Computed values

Calculations on CeLi₃Sc₂Se₆ (C2/m) with r²SCAN yield a total magnetic moment per formula unit of 1.00 μB.
Calculations on Al₆Ga₂Li₂Na₂Ru₇ (Cmcm) with r²SCAN+rVV10 yield a magnetic moment of 0.00 μB/formula unit.
With r²SCAN, we obtain for CdTe₄Zn₃ (I-42m) a net moment of 0.00 μB/formula unit.
Calculations on Ag₁₆F₅₆Ga₈GeMg₇ (C2/m) with r²SCAN yield a magnetic moment of 0.00 μB/formula unit.
Calculations on AuFe₄Ti (F-43m) with PBEsol (remark: doubtful) yield a magnetic moment per formula unit of 6.64 μB.
With r²SCAN+U, we obtain for Cu₃F₈Ga (P2₁) a magnetic moment of 2.00 μB per formula unit.
Calculations on IrLaO₆Sb (P312) with optB88-vdW yield a net magnetic moment of 0.98 μB per formula unit.
Calculations on Fe₈MnPdPt₂ (Amm2) with r²SCAN (remark: not the ground state) yield a total spin moment of 28.88 μB per formula unit.
With r²SCAN+rVV10, we obtain for Ag2Hg5GeS8 (I-4m2) a net moment per formula unit of 0.00 μB.
With HSE06, we obtain for Hg₄Mg₂MnTe₈Zn (I-42m) (remark: another spin order may be lower) a total spin moment per formula unit of 5.00 μB.
Calculations on Al4SiC4 (P63mc) with HSE06 yield a total magnetic moment of 0.00 μB/formula unit.
Calculations on W3VN4 (P3m1) with MGGAC (remark: another spin order may be lower) yield a magnetic moment of 0.88 μB per formula unit.
With PBEsol, we obtain for AlCr₂Fe (Pmmm) (remark: doubtful; another spin order may be lower) a net moment of 0.92 μB/formula unit.
With HSE06, we obtain for orthorhombic Y2TiO5 (Pnma) a total magnetic moment of 0.00 μB/formula unit.
Calculations on BHHf (R-3m) with rev-vdW-DF2 yield a net moment of 0.00 μB/formula unit.
With r²SCAN, we obtain for As₃P₈Rh₂₀ (P4/mmm) a net magnetic moment of 0.00 μB per formula unit.
With PBE0, we obtain for AlZr₃ (Pm-3m) a net magnetic moment of 0.00 μB per formula unit.
Calculations on Cl₄CoCs₂F₂ (I4/mmm) with PBEsol+SOC (remark: another spin order may be lower) yield a net moment per formula unit of 0.95 μB.
Calculations on CaCdPt (Pnma) with r²SCAN yield a magnetic moment of 0.00 μB/formula unit.
With PBEsol+U, we obtain for CoF₄Mg (Cmmm) (remark: another spin order may be lower) a total magnetization per formula unit of 3.0 μB.
With r²SCAN, we obtain for FeMo3S4 (P-1) a total magnetic moment of 0.00 μB per formula unit.
Calculations on I₃MnRb (Cc) with r²SCAN yield a total spin moment of 0.00 μB per formula unit.
Calculations on CuMnP₂Zn (P2₁/c) with r²SCAN+rVV10 yield a magnetic moment of 0.00 μB per formula unit.
With LDA, we obtain for Fe2CoPd (Pmmm) (remark: another spin order may be lower) a total magnetic moment of 7.15 μB per formula unit.
With PBE, we obtain for NiPt (R-3m) a total magnetic moment of 1.04 μB/formula unit.
Calculations on GaSiY₂ (Amm2) with r²SCAN yield a magnetic moment per formula unit of 0.00 μB.
With r²SCAN, we obtain for Ge₅Sc₂ (Pmmn) a magnetic moment of 0.00 μB/formula unit.
Calculations on rubidium cadmium trichloride (RbCdCl₃) (Pnma) with r²SCAN+rVV10 yield a total spin moment of 0.00 μB per formula unit.
With r²SCAN, we obtain for FeNb₃S₆ (P6₃22) a total spin moment of 0.00 μB per formula unit.
With r²SCAN, we obtain for TbIrGe2 (Immm) (remark: 4f moments left out) a magnetic moment of 0.00 μB/formula unit.
Calculations on zinc indium selenide (ZnIn₂Se₄) (I-4) with r²SCAN+rVV10 yield a net moment of 0.00 μB/formula unit.
With r²SCAN+rVV10, we obtain for MnSe₃Zr (P2₁/m) a net moment per formula unit of 0.00 μB.